{"compound": "Rb2H2Te", "space_group": "C2/c, monoclinic", "method": "r2SCAN+rVV10", "formation energy relative to the convex hull [meV atom⁻¹]": 0.0, "cohesive energy [eV per atom]": 2.50, "calculated density [g/cm3]": 3.31, "ΔE_f with SOC [eV per atom]": -0.733}
{"compound": "NaLi2NpS4", "space_group": "I-4m2, tetragonal", "method": "DFT-r2SCAN", "calculated smallest direct gap [eV]": 1.08}